## Ti<sub>2</sub>LaSi<sub>2</sub>C (P4/mmm)
LDA results
unit cell volume: 96.90 Å³
number of formula units Z: 1
volume per atom: 16.15 Å³

## HfZrTi2O8 (P1)
PBE results
unit-cell volume (12 atoms): 132.5 Å³

## NbSeS (P-3m1)
r2SCAN+rVV10 results
unit-cell volume: 125.9 Å³
number of atoms in the cell: 6
volume per atom: 20.98 Å³

## AlY<sub>3</sub>O<sub>6</sub> (Cm)
PBEsol results
unit-cell volume (Z = 2): 282.9 Å³
volume per atom: 14.14 Å³